Simulation summary

hexagonal Mn$_6$AlBSb in P$\bar{6}$
functional: DFT (PBEsol)
remark: another spin order may be lower
magnetic moment: 9.29 μB per formula unit

triclinic Mg$_2$MnI$_3$Br$_3$ in P1
functional: r2SCAN+SOC
remark: another spin order may be lower
magnetic moment per formula unit: 5.00 μB

orthorhombic CaMg$_2$Rh in Cmcm
functional: DFT (r2SCAN)
net moment: 0.00 μB/formula unit

hexagonal ScPt$_2$B in P6$_2$22
functional: DFT (r2SCAN)
total magnetic moment: 0.00 μB/formula unit

AgZnAl2 in R3m
functional: DFT (r2SCAN)
total spin moment per formula unit: 0.00 μB

Ba3Zr2O6 in I4/mmm
functional: DFT (r2SCAN)
magnetic moment per formula unit: 0.00 μB

orthorhombic NaAuSe in Cmcm
functional: r2SCAN+rVV10
magnetic moment per formula unit: 0.00 μB

VZrS2Se2 in C2/m
functional: r2SCAN+rVV10
remark: another spin order may be lower
magnetic moment: 1.03 μB per formula unit

monoclinic Li$_4$MnW$_3$O$_{12}$ in P2
functional: r2SCAN+U
net moment per formula unit: 0.00 μB

tetragonal Lu$_2$BiO$_2$ in I4/mmm
functional: r2SCAN+rVV10
net magnetic moment: 0.00 μB/formula unit

L21 Pd$_2$TiSn
functional: optB86b-vdW
total spin moment per formula unit: 0.00 μB

tetragonal Ta$_4$N$_5$ in I4/m
functional: r2SCAN+rVV10
total magnetic moment per formula unit: 0.00 Bohr magnetons

tetragonal SrCu$_2$O$_2$ in I4$_1$/amd
functional: r2SCAN+U
net moment per formula unit: 0.00 μB

cubic CsFeO$_2$
functional: r2SCAN+U
total magnetic moment: 0.00 μB per formula unit

monoclinic SiTeO$_4$ in P2$_1$/m
functional: DFT (r2SCAN)
net magnetic moment: 0.00 μB per formula unit

cubic Rb$_2$TlSbBr$_6$ in Fm$\bar{3}$m
functional: hybrid DFT (HSE06)
net magnetic moment: 0.00 μB/formula unit

cubic YZrCu$_2$ in Fm$\bar{3}$m
functional: rev-vdW-DF2
remark: doubtful
net magnetic moment: 0.00 μB per formula unit

Sr3WO6 in P21/c
functional: DFT (r2SCAN)
magnetic moment per formula unit: 0.00 μB

trigonal VCrAl in P3m1
functional: DFT (r2SCAN)
total magnetic moment: 0.00 μB per formula unit

monoclinic SrBON in P2$_1$/c
functional: hybrid DFT (HSE06)
magnetic moment per formula unit: 0.00 μB

monoclinic Na$_4$RuIrO$_6$ in C2
functional: WC
remark: another spin order may be lower
total spin moment: 3.0 μB/formula unit

Nb3W2Ge3 in C2/m
functional: DFT (r2SCAN)
total magnetic moment: 0.00 μB per formula unit

tetragonal Ba$_5$Ge$_3$ in P4/ncc
functional: DFT (r2SCAN)
total spin moment: 0.00 μB/formula unit

trigonal NiIrSb$_2$ in P$\bar{3}$m1
functional: optB86b-vdW
net moment: 0.00 μB/formula unit

Pb3BiIr4O14 in Pmma
functional: DFT (r2SCAN)
magnetic moment per formula unit: 0.00 μB

orthorhombic ScOF in Pmmn
functional: r2SCAN+D4
total spin moment: 0.00 μB/formula unit

orthorhombic Ba$_2$MnVO$_6$ in Pmm2
functional: DFT (PBEsol)
remark: another spin order may be lower
net moment per formula unit: 3.50 μB

triclinic Fe$_9$Al$_8$In$_4$ in P1
functional: DFT (PBEsol)
remark: another spin order may be lower
net magnetic moment: 15.71 μB per formula unit

orthorhombic NaLaHg$_2$Ti$_4$O$_{12}$ in Imm2
functional: r2SCANh
total spin moment: 0.00 μB per formula unit

orthorhombic Sc$_4$Te$_3$Se in Cmmm
functional: DFT (r2SCAN)
total magnetic moment per formula unit: 0.00 μB

ZnMnO3 in R3c
functional: DFT (r2SCAN)
net magnetic moment: 0.00 μB/formula unit

rhombohedral Ca$_2$Cu$_2$Zn$_{15}$ in R$\bar{3}$m
functional: DFT (PBEsol)
total magnetic moment: 0.00 μB per formula unit